MnNb4Ta3 in P4/mmm was studied in r2SCAN+rVV10, where its volume of the conventional unit cell (Z = 1) equals 135.5 Å³ and its volume per atom equals 16.94 Å³.

Within GGA-PBEsol, w-AlN is found to have a unit-cell volume (4 atoms) of 41.81 Å³.

Within r²SCAN, Ba2Pd5Sn3 in Ibam is found to have a conventional cell volume (40 atoms) of 940.4 Å³.

NbSi4Zr3 in Pmmm was studied in r²SCAN, where its unit cell volume (Z = 1) equals 143.2 Å³.

Within r2SCAN+rVV10, Ba2ZrTiN4 in P4mm is found to have a cell volume V of 135.7 Å³ and a number of atoms in the cell of 8.

Within GGA-PBE, BCsNa2O3 in Pmmn is found to have a unit cell volume (Z = 2) of 210.3 Å³ and a volume per atom of 15.02 Å³.

Al3NiRu2 in P-3m1 was studied in r²SCAN, where its cell volume equals 76.33 Å³ and its number of atoms in the cell equals 6.

AlBGa3InP6 in Cm was studied in GGA-PBEsol, where its unit cell volume equals 466.5 Å³ and its number of formula units Z equals 2.

SrCr2O6 in C2/m was studied in r2SCAN+U, where its cell volume equals 228.1 Å³ and its number of formula units Z equals 2.

Within GGA-PBE, Mn2BiCl in P-6m2 is found to have a unit cell volume of 95.27 Å³, a number of formula units Z of 1 and a volume per atom of 23.82 Å³.

Sn4Zr5 in P6_3/mcm was studied in DFT-LDA, where its volume of the unit cell (18 atoms) equals 380.0 Å³.

S3Sc2 in Immm was studied in r2SCAN+rVV10, where its unit cell volume (Z = 2) equals 212.6 Å³.

Al2W5 in R-3m was studied in PET-OMAD-S (machine-learned potential), where its cell volume V (hexagonal axes) equals 323.1 Å³ and its number of atoms in the cell equals 21.

Within r²SCAN, Au2Ba2Sn in Immm is found to have a unit cell volume (Z = 2) of 305.1 Å³.

Within PET-OMAD-S (machine-learned potential), chalcopyrite GeP2Zn is found to have a cell volume of 315.2 Å³, a number of formula units Z of 4 and a volume per atom of 19.70 Å³.

Within r²SCAN, PtAu3 in Pmmm is found to have a unit cell volume (Z = 1) of 67.61 Å³.

HfO4Zr in I4_1/a was studied in GGA-PBEsol, where its volume of the conventional unit cell equals 264.5 Å³, its number of atoms in the cell equals 24 and its volume per atom equals 11.02 Å³.

Within GGA-PBEsol, PtNiSi2 in P4mm is found to have a cell volume V (4 atoms) of 51.71 Å³ and a volume per atom of 12.93 Å³.

Hg2SeTe2Zn in P3m1 was studied in DFT-LDA, where its conventional cell volume (6 atoms) equals 176.9 Å³.

AgTaZn in P4/nmm was studied in DFT-LDA, where its cell volume V (Z = 2) equals 93.31 Å³ and its volume per atom equals 15.55 Å³.

CdPbSe2 in Cm was studied in rev-vdW-DF2, where its cell volume V equals 213.4 Å³ and its number of formula units Z equals 2.

Ca3Ge2SnTe6 in Pm was studied in r2SCAN+rVV10, where its unit cell volume equals 372.4 Å³ and its number of atoms in the cell equals 12.

Cl6Cs2HgPd in P4/mmm was studied in r2SCAN+rVV10, where its unit cell volume equals 271.8 Å³ and its number of atoms in the cell equals 10.

Within optB88-vdW, FeSi2 in Cmce is found to have a unit cell volume of 604.8 Å³ and a number of formula units Z of 16.

Within HISS, Ba2GeSe6Si in C2 is found to have a unit cell volume of 589.6 Å³ and a number of formula units Z of 2.

KAg3S2 in Fd-3m was studied in r2SCAN+rVV10, where its unit cell volume (Z = 16) equals 2165 Å³ and its volume per atom equals 22.55 Å³.

Within GGA-PBEsol, FePtSe4 in P21/c (remark: doubtful) is found to have a conventional cell volume (Z = 2) of 206.6 Å³.

Within PBE+D3(BJ), NbSTe in P-6m2 is found to have a volume of the unit cell (Z = 2) of 128.8 Å³.

BaSrCdMoO6 in R-3 was studied in r2SCAN+rVV10, where its volume of the conventional unit cell (hexagonal axes, Z = 6) equals 835.2 Å³ and its volume per atom equals 13.92 Å³.

Within GGA-PBEsol, Co3Ni6Pd in P2_1/m is found to have a conventional cell volume (20 atoms) of 217.2 Å³.

Within GGA-PBEsol, Ag7Zn in Fm-3m is found to have a volume of the conventional unit cell (Z = 4) of 522.7 Å³ and a volume per atom of 16.34 Å³.

Within GGA-PBEsol, CaLa2Pd3 in P4/mmm is found to have a unit-cell volume (6 atoms) of 137.5 Å³.